Calculated properties

| Crystal | Space group | Case | Method | Remark | Result |
|---|---|---|---|---|---|
| orthorhombic silicon diphosphide | #55 | carbon-for-phosphorus substitution, Wyckoff site 4h, x = 0.04, y = 0.88, z = 0.5 | r2SCAN+rVV10 with HSE06 band edges | - | (0/1−) defect level above the top of the valence band 0.71 eV; (0/1−) defect level below the bottom of the conduction band 1.17 eV |
| trigonal In2GaAsSe3 | #156 | - | r2SCAN with independent particles and HSE06's gap | - | polarization anisotropy of the absorption onset 0.03 eV; ε_∞ (IPA) 8.68; photovoltaic efficiency limit for an absorber thickness of 500 nm 23.1 %; absorption coefficient at 589 nm 5.44 per μm |
| C35H33NO4S | P1 | - | r2SCAN+rVV10 | - | nitrogen 2p occupation number per atom 3.5; normalized first moment of the occupied N 2p projected density of states about the VBM -4.32 eV; sulfur 3p occupation number per atom 1.5; normalized first moment of the occupied S 3p projected density of states about the VBM -7.16 eV |
| rhombohedral MgRh2BiO6 | #146 | - | HSEsol | doubtful: the average over energy may be far from the value at the Fermi level itself, and can even change the other way | electronic DOS in a window of about ±0.4 eV centered on the Fermi energy 0.240 states/eV per atom |
| monoclinic BeSn(PO4)2 | #5 | - | DFT-r2SCAN | - | electronic contribution to the dielectric constant from r2SCAN 2.95 |
| orthorhombic Cs3LiPb4 | #63 | - | DFT-HSE06 | - | calculated smallest direct band-gap energy E_g,dir 0.90 eV; calculated SOC-corrected band gap 0.73 eV |
| rhombohedral MnCoF6 | #148 | - | DFT-HSE06 | not the ground state | m_e* 2.16 mₑ |
| monoclinic Li4HfS4 | #12 | - | DFT-r2SCAN | - | effective hole mass parallel to b 0.29 mₑ; m_h* (⊥ ab plane) 1.6 mₑ; a-axis hole effective mass 3.6 mₑ |